At the DFT-r2SCAN level, ScTaO4 (Pnc2) shows a cell volume of 139.7 Å³ and a number of atoms in the cell of 12. At the DFT-PBEsol level, Cu₂BaO₂ (I4₁/amd) shows a unit cell volume of 322.7 Å³ and a number of atoms in the cell of 20. According to DFT-r2SCAN, Zn₂Mg₃Se₅ (I-4m2) has a conventional cell volume of 496.3 Å³ and a number of formula units Z of 2. At the DFT (LDA) level, Nb3MoRu2 (Cmmm) shows a unit cell volume (12 atoms) of 186.0 Å³ and a volume per atom of 15.50 Å³.